r2SCAN run on Co3P3Re2Ti (#38) finished: formation energy per atom = -0.58 eV/atom
r2SCAN run on Th2Cu2Se (R-3m) finished: formation energy per atom = -0.80 eV/atom
r2SCAN+rVV10 run on K3NaMnO3I2 (C2/m) finished: formation energy per atom = -1.77 eV/atom
PET-OMAD-S (machine-learned potential) run on C5HfNb2Ta2 (#2), P-1-ordered finished: formation energy per atom = -0.76 eV/atom
r2SCAN+rVV10 run on C4STa5 (#166) finished: formation energy per atom = -0.79 eV/atom
PBE run on RbAu (rubidium auride) (#221) finished: formation energy per atom = -0.27 eV/atom
r2SCAN run on Ga4Gd (#74) finished: formation energy per atom = -0.43 eV/atom
r2SCAN+rVV10 run on RbKGe2Cl6 (R3) finished: formation energy per atom = -1.52 eV/atom
r2SCAN+rVV10 run on BrCl3Cs (#139) finished: formation energy per atom = -1.06 eV/atom
r2SCAN run on Li2CuAs (P63/mmc) finished: formation energy per atom = -0.59 eV/atom
r2SCAN run on Be3CuNb2 (#166) finished: formation energy per atom = -0.17 eV/atom
r2SCAN+rVV10 run on InRbSe6Sn2 (#63) finished: formation energy per atom = -0.70 eV/atom
r2SCAN+rVV10 run on NaScTe2 (R-3m) finished: formation energy per atom = -1.41 eV/atom
r2SCAN run on C2LuNi (#129) finished: formation energy per atom = -0.35 eV/atom
r2SCAN run on B30Ba6Na23 (#99) finished: formation energy per atom = -0.25 eV/atom
r2SCAN run on FeHNa2O3 (#9) finished: formation energy per atom = -1.57 eV/atom